First-principles data

Crystal, Symmetry, Method, Result
RaHf(AsO4)2, C2/m, DFT-r2SCAN, m_e* along b 0.43 m₀; a-axis electron effective mass 0.48 m₀; electron effective mass perpendicular to the ab plane 0.53 m₀
AgZnF5, P-1, DFT-r2SCAN, electron effective mass m_e* (14° off the b-axis) 0.91 m₀; electron mass 10° off the a-axis 3.1 m₀; electron effective mass at 10° from the normal to the ab plane 17 m₀
orthorhombic Pb4Pt2Sb2O13, Imm2, DFT-r2SCAN, a-axis electron effective mass 0.32 m₀; m_e* along b 0.34 m₀; electron mass parallel to the c-axis 0.35 m₀
tetragonal CuCoCrO4, P4122, r2SCAN+U, in-plane (ab) electron effective mass 0.73 m₀; electron mass parallel to the c-axis 1.6 m₀
monoclinic K2MgHf2Se6, C2/m, r2SCAN+rVV10, m_e* along b 0.50 m₀; electron mass 5° off the a-axis 0.62 m₀; electron effective mass at 5° from the normal to the ab plane 2.3 m₀
RbNaTe5, Cm, r2SCAN+rVV10, effective electron mass at 28° to the [101] direction 0.058 m₀; m_e* along b 1.8 m₀; effective electron mass at 11° to the [10−1] direction 2.6 m₀
monoclinic Mg6SeS5, C2/m, DFT-r2SCAN, m_e* at 16° from the (100) plane normal 0.35 m₀; m_e* along b 0.35 m₀; electron mass 16° off the c-axis 0.35 m₀
monoclinic K2Al2H2O3, C2/m, DFT-r2SCAN, m_e* along b 0.87 m₀; a-axis electron effective mass 1.1 m₀; electron effective mass perpendicular to the ab plane 3.0 m₀